Computed values

Q: What does r2SCAN+rVV10 give for Be13Cu2Te14 (Pm)?
A: The unit cell volume is 641.2 Å³ and the number of formula units Z is 1.

Q: What does r²SCAN give for ZrTaMo2 (Fm-3m)?
A: The unit cell volume (Z = 4) is 279.6 Å³.

Q: What does r2SCAN+D3(BJ) give for Ga2Sr3As4 (C2/c)?
A: The unit cell volume is 956.0 Å³ and the number of atoms in the cell is 36.

Task: estimate the MACE-MPA-0 (machine-learned potential) result for Au4Sc3 (I4/mmm).
Answer: unit cell volume (14 atoms) 276.5 Å³

Q: What does HSE give for PbLi2O2 (Fdd2)?
A: The unit cell volume (Z = 8) is 534.0 Å³ and the volume per atom is 13.35 Å³.

Task: estimate the r²SCAN result for MgAc2SiO6 (Fm-3m).
Answer: unit cell volume 466.8 Å³ and number of atoms in the cell 40

Q: What does GGA-PBE give for ZrTiN2 (P4/mmm)?
A: The unit cell volume is 44.14 Å³ and the number of formula units Z is 1.

Q: What does r²SCAN give for PtTe (P6_3/mmc)?
A: The unit cell volume (Z = 2) is 87.60 Å³.

Q: What does r²SCAN give for InSn2AgTe4 (Cmmm)?
A: The unit cell volume (16 atoms) is 472.7 Å³.

Q: What does PET-OMat-S (machine-learned potential) give for Mo6Ni5Nb (Immm)?
A: The unit cell volume (Z = 2) is 335.4 Å³.

Task: estimate the DFT-LDA result for Co2MoHfSi2 (Pmn2_1).
Answer: unit cell volume (12 atoms) 153.5 Å³

Task: estimate the r²SCAN result for MgAg3Zn4 (Immm).
Answer: unit cell volume 252.0 Å³, number of formula units Z 2 and volume per atom 15.75 Å³

Q: What does r²SCAN give for Ga2Ca5As6 (Pbam)?
A: The unit cell volume is 621.1 Å³, the number of atoms in the cell is 26 and the volume per atom is 23.89 Å³.

Q: What does r²SCAN give for wurtzite silver monobromide (P6_3mc)?
A: The unit cell volume (Z = 2) is 121.8 Å³.

Q: What does HSE give for InVF3 (Pm-3m)?
A: The unit cell volume is 74.48 Å³ and the number of formula units Z is 1.

Q: What does DFT-LDA give for Pb3MgS2Se2 (Cm)?
A: The unit cell volume is 396.2 Å³ and the number of formula units Z is 2.

Task: estimate the PET-MAD-S 1.6 (machine-learned potential) result for SnPb3SeS3 (Pm-3m).
Answer: unit cell volume (Z = 1) 216.2 Å³

Q: What does r²SCAN give for Rh8Sc (I4/mmm)?
A: The unit cell volume is 256.7 Å³ and the number of atoms in the cell is 18.

Q: What does SevenNet-0 (machine-learned potential) give for Al3PAs2 (I-4m2)?
A: The unit cell volume (Z = 2) is 270.6 Å³.

Task: estimate the DFT-LDA result for stannic chloride (SnCl4) (P2/c).
Answer: unit cell volume 244.0 Å³ and number of formula units Z 2

Task: estimate the GGA-PBEsol result for In2Au (Fm-3m).
Answer: unit cell volume 279.3 Å³ and number of formula units Z 4

Q: What does r2SCAN+rVV10 give for AuK8I3Br4 (R-3m)?
A: The unit cell volume (hexagonal axes, Z = 3) is 1825 Å³.

Q: What does GGA-PBEsol give for Nb2CN (Pm)?
A: The unit cell volume is 172.8 Å³ and the number of atoms in the cell is 16.

Task: estimate the rVV10 result for BiSbTe3 (Cm).
Answer: unit cell volume (20 atoms) 712.6 Å³

Q: What does PET-MAD-S 1.6 (machine-learned potential) give for VTlN2 (Fd-3m)?
A: The unit cell volume is 555.0 Å³ and the number of formula units Z is 8.

Task: estimate the GGA-PBEsol result for HfCrCN (Fdd2) (remark: doubtful: it relaxed to a cell whose proportions differ from the given one's by over 8%).
Answer: unit cell volume (Z = 8) 333.0 Å³

Q: What does PET-OMat-S (machine-learned potential) give for 2H-CuAlO2 (P6_3/mmc)?
A: The unit cell volume (Z = 2) is 81.59 Å³.

Q: What does r2SCAN+rVV10 give for CuNi3Y2 (P6_3/mmc)?
A: The unit cell volume (Z = 2) is 183.5 Å³.

Q: What does r²SCAN give for SnRu5Y2Si2 (P4/mbm)?
A: The unit cell volume (20 atoms) is 327.8 Å³.

Q: What does r2SCAN+rVV10 give for Ag3TeSe (R-3m)?
A: The unit cell volume (hexagonal axes, Z = 6) is 816.6 Å³.

Task: estimate the r²SCAN result for GaAl (P-6m2).
Answer: unit cell volume 33.37 Å³ and number of formula units Z 1

Q: What does DFT-LDA give for Cu3Co3La2 (Pmmm)?
A: The unit cell volume is 116.1 Å³ and the number of atoms in the cell is 8.